First-principles data

Ba3ZnO4 in R3m was studied in r2SCAN, where its magnetization M equals 0.00 μB/atom.
Within r2SCAN, SrCu3Mn4O12 in Im-3, #204 is found to have a magnetization M of 0.45 μB/atom.
Within r2SCAN+rVV10, TaB in Fm-3m, #225 is found to have a magnetization M of 0.00 μB/atom.
Within r2SCAN, Ca3MgV2O9 in C2/c, #15 is found to have a magnetization M of 0.00 μB/atom.
Within r2SCAN+rVV10, Li2Si5O11 in Aem2, #39 is found to have a magnetization M of 0.00 μB/atom.
NaMgH3 in R-3c was studied in r2SCAN, where its magnetization M equals 0.00 μB/atom.
Bi4Cl3F in Cm, #8 was studied in r2SCAN+D4, where its magnetization M equals 0.00 μB/atom.
rutile-type YbBr2 was studied in r2SCAN, where its magnetization M equals 0.00 μB/atom.
Within r2SCAN, perovskite KCoF3 is found to have a magnetization M of 0.00 μB/atom.
Within r2SCAN, LiNiBe5 in P-6m2, #187 is found to have a magnetization M of 0.00 μB/atom.
La6Co5TeO18 in P21/c, #14 was studied in r2SCAN+U (remark: the magnetic order is undecided), where its magnetization M equals 0.30 μB/atom.
Within r2SCAN+rVV10, Rb3YCl6 in Fm-3m, #225 is found to have a magnetization M of 0.00 μB/atom.
Ni3Pd3SiAs2 in P-62m was studied in r2SCAN, where its magnetization M equals 0.00 μB/atom.
NbVB in Fmmm, #69 was studied in PBE, where its magnetization M equals 0.00 μB/atom.
MnPd2N in I4/mmm, #139 was studied in PBE, where its magnetization M equals 0.79 μB/atom.
Within PBEsol, K2Sn2O3 in R32, #155 is found to have a magnetization M of 0.00 μB/atom.